Simulation summary

## antifluorite Li2Te [No. 225]
AM05 results
cell volume V (12 atoms): 273.5 Å³